Simulation summary

eta-Mo3Fe3N in Fd-3m; DFT (r2SCAN); electron occupation of the 4d subshell per molybdenum atom 5.1; occupied Mo 4d band center relative to the Fermi level -2.77 eV; electron occupation of the 3d subshell per iron atom 6.7; occupied Fe 3d band center relative to the Fermi level -2.80 eV; electron occupation of the 2p subshell per nitrogen atom 4.0; occupied N 2p band center relative to the Fermi level -6.52 eV
InV2O5 (indium vanadium oxide) in Cmcm, (0 0 1)-oriented surface, half a layer of InO termination above O; DFT (r2SCAN); surface energy σ 0.88 J/m^2
Ge2Si in P2_1, neutral Li in an interstitial position, Si-rich environment, 24 atoms per supercell; PET-OMat-S (machine-learned potential); E_form 0.10 eV
Sn2P2Se6 in P21/c, holes; r2SCAN + spin-orbit coupling (remark: The undoped crystal's own electrons and holes change the coefficient by 10 μV/K or more up to 10¹⁸ per cm³ at 900 K, and the second set's often at heavier doping and lower temperature too. Those values hang on the gap, and on giving electrons and holes the same relaxation time. r2SCAN usually makes a gap too narrow. HSE06 gives these bands a gap of 1.67 eV); thermoelectric power (TEP) at 300 K with doping of 1e+18 per cubic centimetre 562 μV K⁻¹; thermoelectric power (TEP) at 300 K with doping of 1e+19 per cubic centimetre 365 μV K⁻¹; thermoelectric power (TEP) at 300 K with doping of 1e+20 per cubic centimetre 182 μV K⁻¹; thermoelectric power (TEP) at 300 K with doping of 1e+21 per cubic centimetre 68 μV K⁻¹
La8CoPd2 in C2/m; DFT (r2SCAN); electron occupation of the 5d subshell per lanthanum atom 2.2; occupied La 5d band center relative to the Fermi level -1.29 eV; electron occupation of the 4f subshell per lanthanum atom 0.1; occupied La 4f band center relative to the Fermi level -1.32 eV; electron occupation of the 3d subshell per cobalt atom 7.9; occupied Co 3d band center relative to the Fermi level -1.69 eV
intermetallic ErGa6 in P4/nbm, (2 1 2)-oriented surface; DFT (r2SCAN); workfunction 4.28 eV
AsS3Tl3 in R3m, (0001)-plane biaxial strain: -0.8%; DFT (PBEsol) (remark: doubtful); average electronic part of the relative permittivity 11.56; n_avg (long-wavelength limit, mean over directions) 3.400
Fd-3m LaRu2(110) on F-43m ScPdSb(110); r2SCAN+rVV10 (remark: this method failed a lab check: work of separation); interfacial work of separation 2.63 J/m^2
a-Ta-Hf-O (cation ratio Ta:Hf = 60:40); r2SCAN+rVV10 (remark: a learned potential made the glass); dens. 8.360 g/cm3; elastic modulus 119.928 GPa; avg. CN of cations 6.022; average bond length 2.028 angstrom; energy of formation from the elements -3.284 eV atom⁻¹
ZnPb3O4 (zinc lead oxide) in Pmm2; r2SCAN+rVV10; volume per atom 18.7 A^3/atom
Pd4Si (palladium silicide) in Cmmm; WC (remark: doubtful: it includes the strain energy of another functional's geometry); E_f -0.46 eV atom⁻¹
intermetallic Pu5AgHg2 in Cmcm; DFT (r2SCAN); crystallographic density Dx 13.09 g/cm3; decomposition energy (negative if stable) 29 meV atom⁻¹; crystal binding energy relative to isolated atoms 2.69 eV atom⁻¹; total density of states (TDOS) at EF 1.29 per eV per atom
ordered SnGe0.5Si1.5N4 in R3m, neutral Si vacancy defect, 28-site supercell, all Δμ = 0 relative to the elemental phases; DFT (PBEsol) (remark: doubtful); E_form 9.46 eV
delta-O3SiSr, Er dopant on a Sr site, 2i site at (0.08, 0.41, 0.34), under the growth conditions most favorable for the defect; r2SCAN with HSE06 band edges; E_form (EF at midgap) -1.09 eV
V12WSi3 in Pmmm; DFT (r2SCAN); real part of the dielectric function at 633 nm -3.8; imaginary permittivity ε″ at 633 nm 29
amorphous Co50W50; DFT (r2SCAN) (remark: a learned potential made the glass; some cells are partly ordered; this method failed its lab check); lattice thermal conductivity κL at 300 K 0.54 W m⁻¹ K⁻¹
AgCu2PS4 in Pmn2_1, N dopant on a S site, Wyckoff position 2a (0, 0.13, 0.59); r2SCAN with HSE06 band edges (remark: further charges may be stable); acceptor ionization energy (0/1-) 0.44 eV; trap depth Ec − Et (0/1-) 1.98 eV
ZrPd7Sb2 (zirconium palladium antimonide) in I4/mmm; DFT (r2SCAN); real part of the dielectric function at 633 nm -3.4; imaginary permittivity ε″ at 633 nm 33
CsSmCdTe3 in Cmcm; r2SCAN+rVV10 (remark: without LO-TO splitting); maximum zone-center phonon frequency (no LO-TO splitting) 166 1/cm
Li4TaN3 in Ibca; DFT (r2SCAN); highest lattice vibrational frequency 879 1/cm; frequency of the highest longitudinal optical (LO) mode at the Γ point 876 1/cm; first moment of the normalized phonon density of states 424 1/cm; ΘD from the first moment of the phonon DOS 813 K; largest gap in the vibrational density of states (VDOS) 19 1/cm; energy of zero-point lattice vibrations 78.8 meV atom⁻¹
GaRuO4 in P21/c; DFT (r2SCAN); Néel transition temperature 242 K; mean-field ordering temperature 419 K; Curie–Weiss θ -460 K; spin-wave bandwidth 97 meV; maximum spin wave speed c_max 40 km s⁻¹; lowest spin-wave speed c_min 9.4 km s⁻¹
ordered MoSe0.5S1.5 in P3m1, N dopant on a S site, 1b site at fractional coordinates 1/3, 2/3, 0.88, optimal growth conditions for forming this defect; r2SCAN+rVV10 with HSE06 band edges; formation energy at the VBM for charge state 0 1.66 eV; formation energy at the VBM for charge state -1 1.82 eV
C12H24CdN10O10 in P-1; r2SCAN+rVV10; E_f -0.50 eV atom⁻¹
SnNb3O6 (tin niobium oxide) in P6_3/mcm; DFT (r2SCAN) (remark: metallic, and in good metals electrons carry most of the heat); Pugh's ductility index (B/G) 2.13; longitudinal wave velocity 5.89 km s⁻¹; transverse wave speed cT 3.17 km s⁻¹; Debye sound velocity vD 3.53 km s⁻¹; Debye temp. 435 K; minimum lattice contribution to the thermal conductivity 1.2 W m⁻¹ K⁻¹
Br2HY in P6_3/mmc, under biaxial strain of +2.4% in the (0001) plane, other dimensions fixed; HSE06+D3 (remark: without LO-TO splitting); maximum zone-center phonon frequency (no LO-TO splitting) 1026 1/cm
KGaAl2Br8 (potassium gallium aluminum bromide) in R-3; r2SCAN+rVV10; E_above_hull 23 meV atom⁻¹; crystal binding energy relative to isolated atoms 3.22 eV atom⁻¹; crystallographic density Dx 3.44 g/cm3
Na2MnSnS4 (sodium manganese tin sulfide) in C2; r2SCAN+rVV10; main component Vzz of the EFG tensor at Mn 5.03 ×10²¹ V/m²; manganese electric field gradient (EFG) asymmetry parameter 0.83; Mn NQCC (absolute value) 40.1 MHz; highest zero-field quadrupole resonance frequency of the Mn nuclei 10.9 MHz; main component Vzz of the EFG tensor at Sn 7.44 ×10²¹ V/m²; tin electric field gradient (EFG) asymmetry parameter 0.57
B2CaGeO6 in R-3; DFT (r2SCAN); electron polaron coupling constant α 3.53; electron polaron binding energy 274 meV; polaron effective mass m*p (electron) 3.1 mₑ; valence-band Fröhlich constant 7.14; average ħω_LO 75 meV
ordered Cd0.5Zn0.5GeP2 in I-4; r2SCAN shifted to the HSE06 gap; computed absorption edge offset above Eg 0.15 eV; direct absorption edge (α = 10 μm⁻¹) 2.59 eV; direct-transition absorption coefficient α(589 nm) 2.1 per μm; ideal PCE at 0.5 μm absorber thickness (direct transitions only) 20.9 %
CsMoO2(NO3)3 in C2, (10-1) surface, ending in 2 O over O (out of ON), ON, N (out of ON) and O; DFT (r2SCAN); E − E_VBM of occupied surface states 0.17 eV; half the trace of the surface stress tensor (tensile positive) 0.2 N/m
ordered Ba0.5Sr0.5Ta0.5Nb0.5O3 in F-43m; r2SCAN+rVV10 (remark: doubtful: the cell and its end members may not have kept one structure); mixing energy relative to Ba2TaNbO6 and Sr2TaNbO6 in the Fm-3m structure 4.027 meV atom⁻¹
TlIBr4 in C2/c; r2SCAN+rVV10; conduction-band effective mass along b 1.1 mₑ; electron effective mass me* at 16° from c 1.1 mₑ; effective electron mass at 16° to the a* axis 1.4 mₑ